Computed values

At the MACE-MPA-0 (machine-learned potential) level, Fe5Sn (space group P2/m) shows a unit cell volume of 78.69 Å³ and a number of atoms in the cell of 6.

According to DFT-r2SCAN, intermetallic ScZrNi (space group No. 127) has a unit cell volume of 224.3 Å³ and a number of atoms in the cell of 12.

At the DFT-r2SCAN level, LiAg2VO4 (lithium silver vanadium oxide) (space group No. 132) shows a unit cell volume of 212.2 Å³ and a number of atoms in the cell of 16.

According to r2SCAN+D3(BJ), VW2S5Te (space group No. 8) has a unit cell volume (18 atoms) of 347.3 Å³.

According to MS2, intermetallic PtAu (space group No. 59) has a unit cell volume of 63.38 Å³, a number of formula units Z of 2 and a volume per atom of 15.85 Å³.

At the DFT-HSE06 level, NbTaGe (niobium tantalum germanide) (space group No. 69) shows a unit cell volume (Z = 8) of 411.4 Å³ and a volume per atom of 17.14 Å³.

At the r2SCAN+rVV10 level, TlBiSe2 (space group P63/mmc) shows a unit cell volume of 235.8 Å³ and a number of formula units Z of 2.

At the r2SCAN+rVV10 level, RbTl2ScF6 (rubidium thallium scandium fluoride) (space group No. 225) shows a unit cell volume of 766.8 Å³ and a number of formula units Z of 4.

At the MACE-MPA-0 (machine-learned potential) level, Ge3N4 (space group No. 220) shows a unit cell volume (Z = 4) of 329.9 Å³.

According to GFN1-xTB (tight binding), Mo3SnS6Se2 (space group P3m1) (remark: doubtful: it relaxed to a cell whose proportions differ from the given one's by over 8%) has a unit cell volume (12 atoms) of 215.5 Å³.

According to r2SCAN+rVV10, BaTeS3 (space group No. 62) has a unit cell volume (Z = 4) of 564.4 Å³.

At the DFT-r2SCAN level, intermetallic PtAu2Zn (space group No. 35) shows a unit cell volume of 127.3 Å³ and a number of atoms in the cell of 8.

According to PET-OMat-S (machine-learned potential), intermetallic Mn2Fe2Co (space group No. 12) has a unit cell volume of 112.4 Å³ and a number of atoms in the cell of 10.

According to DFT-PBE, CdZnS2 (cadmium zinc sulfide) (space group No. 156) has a unit cell volume of 91.77 Å³ and a number of formula units Z of 1.

According to DFT-r2SCAN, intermetallic CaPtGa (space group No. 194) has a unit cell volume of 127.0 Å³ and a number of formula units Z of 2.

According to HISS, intermetallic RuRhInSn (space group No. 216) has a unit cell volume (Z = 4) of 256.7 Å³ and a volume per atom of 16.04 Å³.

According to DFT-r2SCAN, SrCdZnF6 (strontium cadmium zinc fluoride) (space group No. 63) has a unit cell volume of 499.3 Å³ and a number of atoms in the cell of 36.

At the DFT-PBEsol level, MgBi2HfO6 (space group R3) shows a unit cell volume (hexagonal axes, Z = 3) of 400.9 Å³.

According to MACE-MPA-0 (machine-learned potential), Si5CGe4 (space group R3m) has a unit cell volume (hexagonal axes) of 586.8 Å³ and a number of atoms in the cell of 30.

According to DFT (LDA), Sc2SiGeSe6 (space group R3) has a unit cell volume (hexagonal axes) of 689.8 Å³ and a number of atoms in the cell of 30.

According to DFT-PBEsol, ordered Sc0.2In0.6Ga0.2N (space group No. 160) has a unit cell volume (hexagonal axes, 30 atoms) of 431.6 Å³.

At the optB88-vdW level, Al2GaB2P5 (space group No. 160) shows a unit cell volume (hexagonal axes, 30 atoms) of 513.3 Å³.

At the DFT-r2SCAN level, NaPd3B2 (sodium palladium boride) (space group No. 191) shows a unit cell volume of 80.46 Å³, a number of atoms in the cell of 6 and a volume per atom of 13.41 Å³.

According to DFT-PBEsol, intermetallic Pd2CuAl (space group No. 225) has a unit cell volume of 214.6 Å³ and a number of formula units Z of 4.

According to DFT-PBEsol, intermetallic TiTaFeCo (space group No. 216) has a unit cell volume (16 atoms) of 212.9 Å³.

According to DFT-PBE, Cs4PtI2 (cesium platinum iodide) (space group No. 65) has a unit cell volume (Z = 2) of 936.5 Å³ and a volume per atom of 66.89 Å³.

At the DFT-r2SCAN level, NdMnN2 (neodymium manganese nitride) (space group No. 122) shows a unit cell volume of 216.2 Å³ and a number of formula units Z of 4.

At the DFT-PBEsol level, GaP (gallium phosphide) (space group No. 166) shows a unit cell volume (hexagonal axes, Z = 6) of 242.3 Å³.

At the DFT-r2SCAN level, Ca2BiF2 (space group I4/mmm) shows a unit cell volume of 202.7 Å³, a number of atoms in the cell of 10 and a volume per atom of 20.27 Å³.

According to DFT-r2SCAN, AgYTe2 (space group R3m) has a unit cell volume (hexagonal axes, Z = 3) of 440.5 Å³ and a volume per atom of 36.71 Å³.

At the MACE-MPA-0 (machine-learned potential) level, MgZn4CdSe6 (magnesium zinc cadmium selenide) (space group No. 5) shows a unit cell volume of 606.5 Å³, a number of atoms in the cell of 24 and a volume per atom of 25.27 Å³.

According to PET-OMat-S (machine-learned potential), Sc2NS (space group No. 160) has a unit cell volume (hexagonal axes, 12 atoms) of 175.0 Å³.